First-principles data

At the r2SCAN level, NaLiBeF4 (Pnma) shows a hole effective mass along c of 8.3 mₑ, a hole effective mass along the b axis of 14 mₑ and an a-axis hole mass m_h,a of 27 mₑ. At the r²SCAN+rVV10 level, KSrBiCl6 (P-31c) shows a m_h* (ab plane) of 34 mₑ and a hole effective mass along c of 33 mₑ. At the r²SCAN+U level, MnTe6O13 (R-3) shows a hole effective mass along c of 21 mₑ. According to r2SCAN, HfZr2Ni4Bi4 (I-42m) has a m_h* (ab plane) of 0.49 mₑ and a hole effective mass along c of 17 mₑ. At the r2SCAN level, GdTbAg2S4 (Cmm2) shows a hole effective mass along c of 0.71 mₑ, an a-axis hole mass m_h,a of 0.75 mₑ and a hole effective mass along the b axis of 0.78 mₑ. According to r2SCAN, TlAg2AsO4 (I-42m) has a m_h* (ab plane) of 1.2 mₑ and a hole effective mass along c of 2.2 mₑ. At the r²SCAN+rVV10 level, LaMnInSe3 (Pnma) shows a hole effective mass along the b axis of 0.96 mₑ, a hole effective mass along c of 1.4 mₑ and an a-axis hole mass m_h,a of 1.6 mₑ. According to r²SCAN+rVV10, C7H5Cl2NS (P21/c) has a hole effective mass along the b axis of 4.0 mₑ, a hole effective mass at 7° from the c axis of 5.4 mₑ and a m_h* (7° from a*) of 21 mₑ. According to r²SCAN+U, SrFe(TeO3)2 (C2/c) has a hole mass 13° off the ab-plane normal of 24 mₑ and a m* of holes at 13° from the a-axis of 36 mₑ. At the r²SCAN+U level, GdCrSO6 (P-31c) shows a m_h* (ab plane) of 18 mₑ and a hole effective mass along c of 15 mₑ. At the r²SCAN+U level, La3FeO6 (Cmc21) shows a hole effective mass along c of 4.4 mₑ, a hole effective mass along the b axis of 5.5 mₑ and an a-axis hole mass m_h,a of 30 mₑ. At the r²SCAN+rVV10 level, Na3Sr2EuBiSb2 (Amm2) shows an a-axis hole mass m_h,a of 3.6 mₑ. At the r²SCAN+rVV10 level, Ag2PdBr4 (Cmce) shows an a-axis hole mass m_h,a of 0.52 mₑ, a hole effective mass along c of 0.98 mₑ and a hole effective mass along the b axis of 1.1 mₑ. At the r2SCAN level, Zn2InGaO5 (P63/mmc) shows a m_h* (ab plane) of 2.0 mₑ and a hole effective mass along c of 37 mₑ. At the r²SCAN+rVV10 level, Tl2SeO3 (C2/m) shows a hole effective mass at 10° from the c axis of 0.80 mₑ, a m_h* (10° from a*) of 2.1 mₑ and a hole effective mass along the b axis of 3.2 mₑ. According to r²SCAN+rVV10, VSe2 (Cmce) has a hole effective mass along c of 1.5 mₑ, an a-axis hole mass m_h,a of 1.7 mₑ and a hole effective mass along the b axis of 2.2 mₑ. At the r²SCAN+rVV10 level, ordered Ba0.5Sr0.5S (R3m) shows a m_h* (ab plane) of 1.3 mₑ and a hole effective mass along c of 0.32 mₑ. At the r²SCAN+rVV10 level, wurtzite CdS (P63mc) shows a m_h* (ab plane) of 1.1 mₑ and a hole effective mass along c of 1.4 mₑ. In experiments on it, the hole mass is 0.7 m_e (wurtzite, in the basal plane, A valence band) and the hole mass is 0.81 m_e (wurtzite, along c, B valence band). At the r²SCAN+rVV10 level, C5H5N5O5 (C2/c) shows a hole effective mass along the b axis of 7.1 mₑ and a hole mass 16° off the ab-plane normal of 25 mₑ. According to r2SCAN, Sr6N3H2I (P-3m1) has a m_h* (ab plane) of 12 mₑ. At the r²SCAN+rVV10 level, FrBiTe2 (R-3m) shows a m_h* (ab plane) of 0.72 mₑ and a hole effective mass along c of 2.4 mₑ. At the r²SCAN+U level, CuNi2Ti3(PO4)6 (P1) shows a hole effective mass along [1−11] of 41 mₑ. According to r2SCAN, TlScSiS4 (P21/m) has a hole effective mass along the b axis of 0.52 mₑ, a hole eff. mass (17° from [101]) of 8.2 mₑ and a hole eff. mass (2° from [10−1]) of 13 mₑ. At the r2SCAN level, Mg2TiO4 (P4122) shows a m_h* (ab plane) of 4.9 mₑ and a hole effective mass along c of 4.7 mₑ. According to r²SCAN+rVV10, C4H9NO2S (P-1) has a m_h* (7° from a*) of 1.5 mₑ and a hole effective mass along the b axis of 7.6 mₑ. According to r2SCAN, CaZnOSe (Pnma) has a hole effective mass along the b axis of 0.20 mₑ, a hole effective mass along c of 1.7 mₑ and an a-axis hole mass m_h,a of 2.2 mₑ. According to r²SCAN+U+rVV10, TlCuCoCl5 (P1) has a hole eff. mass (14° from [110]) of 3.0 mₑ, a hole eff. mass (18° from [101]) of 6.7 mₑ and a hole eff. mass (16° from [1−10]) of 21 mₑ. At the r²SCAN+rVV10 level, Cs5Br4F (I4) shows a m_h* (ab plane) of 3.2 mₑ and a hole effective mass along c of 6.4 mₑ. According to r²SCAN+rVV10, RbCuTeBr6 (C2) has a m* of holes at 3° from the a-axis of 7.8 mₑ and a hole effective mass along the b axis of 12 mₑ. At the r2SCAN level, PbYbF5 (C2/c) shows a hole eff. mass (4° from [101]) of 45 mₑ and a hole eff. mass (12° from [10−1]) of 48 mₑ. According to r2SCAN, Y2WO6 (P212121) has an a-axis hole mass m_h,a of 2.9 mₑ, a hole effective mass along the b axis of 15 mₑ and a hole effective mass along c of 17 mₑ. According to r²SCAN+rVV10, Na2AuBi (Cmcm) has a hole effective mass along c of 0.086 mₑ, a hole effective mass along the b axis of 1.2 mₑ and an a-axis hole mass m_h,a of 8.6 mₑ.